Calculated properties

We ran MACE-MPA-0 (machine-learned potential) on tetragonal Sr2Cu2MgO2S2 (I4/mmm, tetragonal) and found that its volume of the unit cell is 291.5 Å³, its number of formula units Z is 2 and its volume per atom is 16.20 Å³.